{"formula": "MgV2O5", "sg": "Cmcm", "xc": "HSE06", "remark": "other calculations of this phase find no net moment", "total spin moment per formula unit [μB]": 2.0}
{"formula": "MgZn2Al3Sb3Te3", "sg": "Pmn21", "xc": "r2SCAN", "net magnetic moment [μB per formula unit]": 0.00}